Simulation summary

With r2SCAN, we obtain for BaSnO₂ (barium tin oxide) (P2₁/c, #14) a Ba root mean square displacement (1D RMSD) at 0 K of 0.041 Å, a Sn root mean square displacement (1D RMSD) at 0 K of 0.038 Å and an O root mean square displacement (1D RMSD) at 0 K of 0.068 Å. With r2SCAN, we obtain for M-YTaO4 (C2/c) a highest phonon frequency ω_max of 837 1/cm, a highest long-wavelength LO phonon frequency ωLO of 834 1/cm, a phonon band center of 367 1/cm, a first-moment Debye temperature of 705 K, a largest gap in the vibrational density of states (VDOS) of 0 1/cm and an energy of zero-point lattice vibrations of 68.3 meV/atom.